Calculated properties

According to r2SCAN+U, Br6CeKRb2 in P2_1/c has a dNN(Ce–Br) of 2.91 angstrom, a dNN(K–Br) of 3.22 angstrom and a dNN(Rb–Br) of 3.44 angstrom.
At the HISS+SOC level, a (100)-oriented AlGa3N6Sc2 surface in C2/m (4.5 Å film) shows a surface ionization potential of 3.74 eV.
At the r2SCAN+U level, MoNa4O8Sc3 in R-3m shows an electron DOS effective mass of 1.9 m_e, an effective DOS Nc (T = 300 K) of 6.5e+19 cm^-3, a gap to the next-higher conduction band in the same spin channel of 0.05 eV, an effective mass of a hole (m*h) of 2.8 m_e, a mdh* of 4.1 m_e and a 300 K effective density of valence-band states NV of 2.1e+20 cm^-3.
According to r2SCAN, TiV2 in I4/mmm has an unsigned quadrupole coupling constant (QCC) of V of 0.690 MHz and a highest zero-field quadrupole resonance frequency of the V nuclei of 0.147 MHz.
At the r2SCAN level, Y2NiPt3Ge4 in P-4m2 shows an electron occupation of the 4s subshell per germanium atom of 1.4, a band center ε_4s − EF of occupied Ge states of -9.43 eV, an electron occupation of the 4p subshell per germanium atom of 2.9 and a band center ε_4p − EF of occupied Ge states of -4.04 eV.
At the r2SCAN level, As4Ir2Sr3 in C2/m shows a resistivity × MFP, worst axis of 92.5 ×10⁻¹⁶ Ω m².
At the r2SCAN level, GeIr2SiY in P4/nmm shows a Si-site Vzz of -2.50 ×10²¹ V/m² and a η of the EFG at Si of 0.00.
According to r2SCAN+SOC, ClCuSe2 in P2_1/c (remark: The undoped crystal's own electrons and holes change the coefficient by 10 μV/K or more up to 10¹⁸ per cm³ at 600 K and up to 10¹⁹ at 900 K, and the second set's often at heavier doping and lower temperature too. Those values, of which some even have their sign reversed, hang on the gap, and on giving electrons and holes the same relaxation time. r2SCAN usually makes a gap too narrow) has an intrinsic S at T = 600 K (DOS scattering model) of -515 μV K⁻¹ and an intrinsic S at T = 900 K (DOS scattering model) of -356 μV K⁻¹.
At the r2SCAN level, IrRh5V6 in C2/m shows an elastic constant C11 of 385 GPa, an elastic constant C12 of 194 GPa, an elastic constant C13 of 159 GPa, an elastic constant C22 of 316 GPa, an elastic constant C23 of 175 GPa and an elastic constant C33 of 406 GPa.
At the HSE06+SOC level, mobile electrons in Ga2In6O8Pt in Fm-3m shows a thermoelectric power (TEP) at 900 K with doping of 1e+18 per cubic centimetre of -412 μV K⁻¹, a thermoelectric power (TEP) at 900 K with doping of 1e+19 per cubic centimetre of -222 μV K⁻¹ and a thermoelectric power (TEP) at 900 K with doping of 1e+20 per cubic centimetre of -80 μV K⁻¹.
At the r2SCAN with HSE06 band edges level, interstitial H in Li4Ta3NbO12 in R3 (in the growth that favours it most) shows a charge-state +1 formation energy (EF at the VB maximum) of -2.56 eV, a charge-state 0 formation energy (EF at the VB maximum) of 1.67 eV and a charge-state -1 formation energy (EF at the VB maximum) of 6.31 eV.
At the HSE06 level, Se4Sn5 in P2_1/c shows a calculated Eg of 0.35 eV.
At the r2SCAN, for the best-conducting or the mean polarisation level, cubic perovskite MoNaO3 shows a lowest plasmon excitation energy (polarization-averaged or polarized along the best-conducting direction) of 2.26 eV.
At the r2SCAN+rVV10 level, RaCeCuS3 in Cmcm shows an electron occupation of the 5d subshell per cerium atom of 1.9, an electron occupation of the 4f subshell per cerium atom of 1.3, a VBM-referenced center of mass of the occupied Ce 4f partial DOS of -0.31 eV, an electron occupation of the 3d subshell per copper atom of 9.7, a VBM-referenced center of mass of the occupied Cu 3d partial DOS of -2.84 eV and an electron occupation of the 3p subshell per sulfur atom of 4.9.
At the HSE06 level, substitutional Al on the Ge site in K2NiF4-type dicalcium germanate (remark: further charges may be stable) shows a transition level ε(0/-1) measured from the VBM of 0.64 eV and a transition level ε(0/-1) measured down from the CBM of 4.44 eV.
At the r2SCAN level, P4Pd4Ti3 in Pm shows a volume of 15.3 Å³/atom.